First-principles data

According to PBEsol on HSE06 bands with spin–orbit coupling, GaAlP2 (space group #160) (biaxially strained by -0.75% in the (0001) plane) (remark: doubtful) has a directionally averaged hole mobility at 300 K of 197.8 cm2/V·s and an out-of-plane hole mobility at 300 K (normal to the strain plane) of 80.22 cm2/V·s.